Calculated properties

formula	symmetry	theory	result
NbRuIrCu	Pmmm, orthorhombic	r2SCAN	volume of the conventional unit cell (Z = 1) 56.80 Å³; volume per atom 14.20 Å³
Ni₂N₂O₇	C2/m, monoclinic	PBE+U	volume of the conventional unit cell (Z = 2) 208.6 Å³; volume per atom 9.480 Å³